Task: estimate the r²SCAN result for Pd5Ge2 (C2/c).
Answer: interband imaginary permittivity ε″ at 3 eV 12 and interband imaginary permittivity ε″ at 5 eV 6.8

Task: estimate the r2SCAN with HSE06 band edges result for O vacancy in BaZrO3 (R-3c) (remark: further charges may be stable).
Answer: number of singly occupied orbitals in the +2 charge state 0.00, number of singly occupied orbitals in the +1 charge state 1 and number of singly occupied orbitals in the 0 charge state 0.00